## Ca2ZnNSb in P21/m
PBEsol results
remark: doubtful: the gap is so narrow that the bands may be crossed or inverted
theoretical E_gap: 0.11 eV

## chalcopyrite zinc tin nitride
HSE06 results
theoretical E_gap: 1.18 eV

## Ag3CuF8Na3 in C2/m, No. 12
r2SCAN+U results
theoretical E_gap: 2.04 eV

## ordered Si0.5Ge0.5O2 in P21, No. 4, (4+4) SL
DD-RSH-CAM results
theoretical E_gap: 9.06 eV